Q: What does r²SCAN give for HfCo4Cu [No. 216]?
A: The real part of the dielectric function at 633 nm is -7.5 and the ε″(633 nm) is 19.